DFT results

- Mg₃HfPd₄ (space group I4/mmm): r²SCAN small-sphere absorption in water over the 400–700 nm range 27 μm²/μm³, small-sphere absorption in water over the 700–1350 nm range 5.1 μm²/μm³
- Hf₄GeAs₃ (space group P3̄m1): r²SCAN small-sphere absorption in water over the 400–700 nm range 16 μm²/μm³, small-sphere absorption in water over the 700–1350 nm range 5.9 μm²/μm³
- BaRh₄Sb₁₂ (space group Im3̄): r2SCAN+rVV10 small-sphere absorption in water over the 400–700 nm range 8.0 μm²/μm³, small-sphere absorption in water over the 700–1350 nm range 2.7 μm²/μm³
- Hf2Rh5Ge (space group Pbam): r²SCAN small-sphere absorption in water over the 400–700 nm range 8.9 μm²/μm³, small-sphere absorption in water over the 700–1350 nm range 3.6 μm²/μm³